Simulation summary

## Ti4C in Cmmm
r²SCAN results
magnetic moment: 0.00 μB per formula unit